IrBa5Na3 (space group I4mm) | PBEsol | magnetic moment 0.00 μB/formula unit
Mo7Tc (space group Im-3m) | r2SCAN | magnetic moment 0.00 μB per formula unit
PtC2O2Cl2 (space group Cmcm) | r²SCAN+D4 | net moment 0.00 μB/formula unit
LaFeI5Br (space group P1) | r²SCAN+U+rVV10 | total spin moment per formula unit 0.00 μB
TiMnMgS4 (space group Imma) | r2SCAN (remark: the magnetic order is undecided) | net magnetic moment 5.00 μB per formula unit
ZnTlCl3 (space group Pnma) | r²SCAN+rVV10 | magnetic moment per formula unit 0.00 μB
CoCrSi (space group Pnma) | r2SCAN | magnetic moment 0.00 μB/formula unit
DyRbO2 (space group R-3m) | HSE06 (remark: other calculations of this phase find no net moment) | total magnetic moment per formula unit 5.0 μB